With r²SCAN, we obtain for Lu16Zr15SiO56 in Cm a theoretical band gap Eg of 4.65 eV. Calculations on Ga7AlN5As3 in P3m1 (-4.5% biaxial strain in the (0001) plane) with LDA yield a theoretical band gap Eg of 0.00 eV.